Simulation summary

| Crystal | Symmetry | Functional | Remark | Negative of the reaction energy for O₂ uptake [eV per molecule] |
|---|---|---|---|---|
| HgTeS₃ | R3c | DFT (r2SCAN) | the crystal is unstable | 3.76 |